Computed values

We ran r2SCAN+rVV10 on C7H5MnNO5 [P2_1/c, no. 14] and found that its 2p-projected electron count per N site in the occupied bands is 3.3, its occupied N 2p band center relative to the valence band maximum is -5.25 eV, its 1s-projected electron count per H site in the occupied bands is 0.5, its occupied H 1s band center relative to the valence band maximum is -7.40 eV, its 3d-projected electron count per Mn site in the occupied bands is 5.2 and its occupied Mn 3d band center relative to the valence band maximum is -1.74 eV.
We ran DFT (r2SCAN) on a FeCo2Ge2(101) slab [Pmma, no. 51] (Ge termination above Co) and found that its workfunction is 4.6 eV.
We ran r2SCAN+rVV10 on Rb3ScU2S6 [C2/m, no. 12] and found that its average volume per atom is 27 A^3/atom.
We ran DFT (r2SCAN) on SrSO4 (strontium sulfate) [P2_1/c, no. 14] and found that its effective mass of holes along c* is 4.8 m_0, its b-axis hole mass mh,b is 9.3 m_0 and its m*h,a is 20 m_0.
When ZnSi2O5 [P2_1, no. 4] is calculated with DFT (r2SCAN), the average volume per atom is 13 A^3/atom.
We ran r2SCAN+rVV10 on CdI2-type zirconium ditelluride and found that its average on-site force constant of Zr is 105 N/m and its average on-site force constant of Te is 93 N/m.
We ran DFT (r2SCAN) on Ti3Ni4Si4 [Immm, no. 71] and found that its average Bader charge of Ti is 1.43 e, its average Bader charge of Ni is -0.69 e and its average Bader charge of Si is -0.38 e.
When silver-site gold (14-fold site) in La4PdAg3 [P4/mmm, no. 123] (1 of 12 replaced) is calculated with AM05, the density of states within about 0.4 eV of the Fermi energy is 1.032 states/eV per atom.
When Nowotny–Juza LiCdAs is calculated with DFT (r2SCAN), the average total dielectric constant (electronic + ionic) is 19.2, the mean polar phonon frequency is 29 meV and the mean phonon frequency is 21 meV.
We ran r2SCAN+U+rVV10 on CsNiMnCl6 [C2, no. 5] and found that its VB1–VB2 splitting in the spin channel of the VBM is 0.32 eV.
When In4AlP4As [R3m] is calculated with DFT (PBEsol), the formation enthalpy is -0.2 eV per atom.
When Sr2VN3 [C2/c, no. 15] is calculated with DFT (r2SCAN), the energy above the hull (EAH) is 0.0 meV/atom, the cohesive energy is 5.13 eV per atom and the density is 4.62 g/cc.